DFT results

At the r2SCAN meta-GGA level, NaEuTiO4 (No. 63) shows a crystallographic density D_x of 4.69 g/cc, an energy relative to competing phases of 69 meV/atom and a cohesive energy (E_coh) of 5.72 eV/atom.

At the r²SCAN+U level, CrF3 (R-3c) shows a crystallographic density D_x of 3.90 g/cc and an energy relative to competing phases of -209 meV/atom. Measurements on it find a density of 3.8 g/cm³ (288 to 298 K).

According to r2SCAN meta-GGA, SnTaSeS (No. 156) has a crystallographic density D_x of 7.64 g/cc, an energy relative to competing phases of 21 meV/atom, a cohesive energy (E_coh) of 4.98 eV/atom and a density of states at the Fermi level of 0.26 per eV per atom.

According to r2SCAN meta-GGA, K7Gd4Cu4Mo8O40 (No. 1) has a crystallographic density D_x of 4.39 g/cc, an energy relative to competing phases of 49 meV/atom, a cohesive energy (E_coh) of 5.33 eV/atom and a density of states at the Fermi level of 0.12 per eV per atom.

At the r²SCAN+U level, Ba6Cr5SiO16 (No. 31) shows a crystallographic density D_x of 5.74 g/cc and an energy relative to competing phases of 47 meV/atom.

According to r2SCAN meta-GGA, copper vanadium selenide (No. 217) (remark: doubtful) has a crystallographic density D_x of 6.425 g/cc.

At the r2SCAN meta-GGA level, GaSi2As (No. 160) shows a crystallographic density D_x of 3.90 g/cc, an energy relative to competing phases of 50 meV/atom and a cohesive energy (E_coh) of 3.94 eV/atom.

At the r²SCAN+rVV10 level, CsLi3F4 (No. 129) shows a crystallographic density D_x of 3.97 g/cc, an energy relative to competing phases of 52 meV/atom and a cohesive energy (E_coh) of 4.23 eV/atom.

According to r2SCAN meta-GGA, europous carbonate (No. 11) has a crystallographic density D_x of 5.35 g/cc, an energy relative to competing phases of 16 meV/atom and a cohesive energy (E_coh) of 6.04 eV/atom.

According to r2SCAN meta-GGA, YThGa4 (No. 191) has a crystallographic density D_x of 7.73 g/cc, an energy relative to competing phases of 5 meV/atom, a cohesive energy (E_coh) of 4.32 eV/atom and a density of states at the Fermi level of 0.35 per eV per atom.

At the r²SCAN+rVV10 level, Sc3C2Cl (No. 12) shows a crystallographic density D_x of 3.72 g/cc, an energy relative to competing phases of 69 meV/atom and a cohesive energy (E_coh) of 6.07 eV/atom.

According to r2SCAN meta-GGA, TiTa5AuGe (No. 25) has a crystallographic density D_x of 14.75 g/cc, an energy relative to competing phases of 127 meV/atom, a cohesive energy (E_coh) of 6.63 eV/atom and a density of states at the Fermi level of 1.23 per eV per atom.